First-principles data

## Li4P2O7 (P-1)
r2SCAN results
phonon contribution to the entropy (T = 50 K): 9 J/(mol K)
phonon contribution to the entropy (T = 100 K): 38 J/(mol K)
phonon contribution to the entropy (T = 200 K): 113 J/(mol K)
phonon contribution to the entropy (T = 298 K): 185 J/(mol K)
phonon contribution to the entropy (T = 600 K): 358 J/(mol K)
phonon contribution to the entropy (T = 1000 K): 508 J/(mol K)

## NbMn (Pm3̄m, cubic)
r2SCAN results
cohesive energy per atom: 4.81 eV atom⁻¹
DOS at EF: 0.30 per eV per atom
unenhanced Sommerfeld coefficient γ: 1.40 mJ/(mol K²)
D_calc: 8.64 g/cc

## Sm₂ReC₂ (Pnma, orthorhombic)
r2SCAN results
remark: 4f levels left out
DOS at EF: 0.37 per eV per atom
unenhanced Sommerfeld coefficient γ: 4.30 mJ/(mol K²)
D_calc: 9.64 g/cc
Fermi-level density of states g(EF) in the presence of SOC: 0.35 per eV per atom

## La2PtAgGe4 (Amm2)
r2SCAN results
E_hull: 37 meV per atom
cohesive energy per atom: 4.76 eV atom⁻¹
DOS at EF: 0.33 per eV per atom
unenhanced Sommerfeld coefficient γ: 6.24 mJ/(mol K²)
D_calc: 8.31 g/cc
formation energy per atom including spin-orbit coupling: -0.767 eV atom⁻¹

## CaLaPdAg (F4̄3m, cubic)
r2SCAN results
E_hull: 66 meV per atom
cohesive energy per atom: 3.75 eV atom⁻¹
DOS at EF: 0.65 per eV per atom
unenhanced Sommerfeld coefficient γ: 6.12 mJ/(mol K²)
D_calc: 6.61 g/cc

## Y₂PtCu₃ (Pmm2, orthorhombic)
r2SCAN results
E_hull: 71 meV per atom
cohesive energy per atom: 4.80 eV atom⁻¹
DOS at EF: 0.62 per eV per atom
unenhanced Sommerfeld coefficient γ: 8.70 mJ/(mol K²)
D_calc: 8.32 g/cc
formation energy per atom including spin-orbit coupling: -0.523 eV atom⁻¹

## Nb₃Be₂ (P4/mbm, tetragonal)
r2SCAN results
E_hull: 0.0 meV per atom
cohesive energy per atom: 5.53 eV atom⁻¹
DOS at EF: 0.85 per eV per atom
unenhanced Sommerfeld coefficient γ: 10.05 mJ/(mol K²)
D_calc: 6.92 g/cc

## Pt6NiBi (P4/mmm)
PBEsol+DMFT results
Sommerfeld coefficient: 18.032 mJ/(mol K²)

## VZr₃Se₅Te₃ (P3m1, trigonal)
PBEsol+DMFT results
Sommerfeld coefficient: 58.55 mJ/(mol K²)

## amorphous Si90Zr10 oxynitride with 20% N
r2SCAN+rVV10 results
remark: a learned potential made the glass
S_vib at T = 300 K: 1.64 k_B per atom
ZPVE: 102 meV per atom

## IrBe5 (F-43m)
r2SCAN results
E_hull: 0.0 meV per atom
cohesive energy per atom: 4.79 eV atom⁻¹
DOS at EF: 0.30 per eV per atom
unenhanced Sommerfeld coefficient γ: 4.26 mJ/(mol K²)
D_calc: 7.55 g/cc
formation energy per atom including spin-orbit coupling: -0.429 eV atom⁻¹

## amorphous Zr61Sr39 oxide
r2SCAN+rVV10 results
remark: a learned potential made the glass
S_vib at T = 300 K: 2.67 k_B per atom
ZPVE: 60.4 meV per atom